formula & symmetry & system & theory & electronic heat capacity coefficient γ [mJ/(mol K²)] \\
\hline
TiAg2 & P4/nmm & - & PBEsol+DMFT & 5.007 \\
V3C2N & Immm & +1.5% biaxial strain in the (001) plane & PBEsol+DMFT & 12.276 \\
Nb2MoZn & P4/mmm & uniaxial [110] strain of -1.5% & PBEsol+DMFT & 4.760 \\
Y2Fe2In & Cmmm & - & PBEsol+DMFT & 22.040 \\
CaTi2Ga4 & I4/mmm & - & PBEsol+DMFT & 20.195 \\
V3W5 & Im-3m & - & PBEsol+DMFT & 10.480 \\
BaCrPO6 & P312 & on the lattice of BaMoPO6 & PBEsol+DMFT & 50.823 \\
MgRhCo2C & P4/mmm & - & PBEsol+DMFT & 21.735 \\
W8Ru6CoNi & Cmmm & - & PBEsol+DMFT & 33.49 \\
RhAl (rhodium aluminide) & P2_13 & with the lattice vectors of PtAl & PBEsol+DMFT & 0.682 \\
Mn6O & P-31m & -2.25% uniaxial strain along [11-20] & PBEsol+DMFT & 36.806 \\
NbP2 (niobium diphosphide) & C2/m & - & PBEsol+DMFT & 0.300 \\